Task: estimate the r²SCAN result for YMg5Au2 (Immm).
Answer: N(E<sub>F</sub>) with SOC 0.47 per eV per atom

Q: What does r²SCAN give for Ca<sub>2</sub>Pt<sub>2</sub>InGa<sub>3</sub> (Cm, no. 8)?
A: The unscreened free-carrier plasma energy ħω_p is 4.92 eV, the minimum Drude plasma frequency over polarization directions is 4.07 eV, the lowest bulk plasmon energy is 13.10 eV, the plasmonic FOM (−Re ε/Im ε) at 633 nm is 0.15, the absorptance averaged over the solar spectrum in the opaque limit is 40 % and the fraction of daylight transmitted by a 10-nm-thick film is 30 %.

Q: What does r2SCAN+rVV10 give for Ge<sub>2</sub>WSe<sub>7</sub> (C2/m, no. 12)?
A: The formation energy per atom is -0.19 eV/atom.

Task: estimate the a search for hops corrected in HSE06 (with a learned potential, which alone relaxed some or all structures) result for SrCu3Sn4O12 (Im-3) (ion: O, by: vacancy, directions: 1) (remark: here with no correction for the supercell's size).
Answer: HSE06 migration energy for vacancy-mediated O diffusion along the most favorable pathway 0.94 eV

Q: What does r2SCAN+U give for swedenborgite BaCaCo<sub>4</sub>O<sub>7</sub>?
A: The calculated minimum vertical gap between the valence and conduction bands is 1.52 eV.

Q: What does r2SCAN+U+rVV10 give for Rb<sub>2</sub>WI<sub>2</sub>Cl<sub>4</sub> (I4/mmm, no. 139)?
A: The distance to the convex hull is 17 meV per atom and the mass density is 4.25 g/cm3.

Task: estimate the r²SCAN result for K<sub>4</sub>GeO<sub>4</sub> (P-1, no. 2) (remark: without LO-TO splitting).
Answer: maximum zone-center phonon frequency (no LO-TO splitting) 712 cm^-1

Task: estimate the r²SCAN result for Zr<sub>2</sub>Cr<sub>4</sub>Ga<sub>3</sub>N<sub>3</sub> (C2/c, no. 15).
Answer: Zr-site V<sub>zz</sub> -2.92 ×10²¹ V/m², asymmetry parameter η of the Zr EFG tensor 0.12, absolute value of the nuclear quadrupole coupling constant of zirconium 12.4 MHz and highest-frequency Zr NQR line 3.72 MHz